Computed values

YTiNO2 [I212121] was studied in WC, where its conventional cell volume equals 227.4 Å³ and its number of atoms in the cell equals 20.

Within AM05, rock-salt NSc [Fm-3m] is found to have a unit cell volume (8 atoms) of 89.40 Å³.

WRuN2 [P3m1] was studied in GGA-PBEsol, where its volume of the conventional unit cell (Z = 1) equals 44.59 Å³ and its volume per atom equals 11.15 Å³.

CuRbS2Zn [Cmme] was studied in GGA-PBEsol, where its volume of the conventional unit cell equals 447.3 Å³, its number of formula units Z equals 4 and its volume per atom equals 22.36 Å³.